Task: estimate the r²SCAN result for ZnMn2S4 [Fd-3m].
Answer: phonon entropy at 50 K 16.1 J/(mol K), phonon entropy at 100 K 60.2 J/(mol K), phonon entropy at 200 K 144.9 J/(mol K), phonon entropy at 298 K 205.8 J/(mol K), phonon entropy at 600 K 322.0 J/(mol K) and phonon entropy at 1000 K 410.2 J/(mol K)

Task: estimate the r²SCAN result for chalcopyrite MgSiP2 [I-42d].
Answer: Cv (T = 50 K) 12.4 J/(mol K), Cv (T = 100 K) 35.2 J/(mol K), Cv (T = 200 K) 68.0 J/(mol K), Cv (T = 298 K) 82.8 J/(mol K), Cv (T = 600 K) 94.8 J/(mol K) and Cv (T = 1000 K) 98.0 J/(mol K)

Q: What does PET-OMAD-S (machine-learned potential) give for GaAl2Sb3 [P3m1]?
A: The lowest optical-branch frequency at the BZ center (negative for an imaginary mode) is 43.06 cm^-1, the isotropically averaged linear thermal expansion coefficient (TEC) at room temperature is 4.142 10⁻⁶/K, the in-plane (⊥ c) coefficient of linear thermal expansion at room temperature is 4.212 10⁻⁶/K, the linear thermal expansion coefficient parallel to the c axis at room temperature is 4.002 10⁻⁶/K, the mode-averaged Grüneisen parameter at room temperature is 0.452 and the constant-pressure heat capacity (Cp) at room temperature is 138.96 J/(mol K).

Task: estimate the PBEsol+DMFT result for SrLaCo [Cmcm].
Answer: Sommerfeld coefficient γ 6.402 mJ/(mol K²)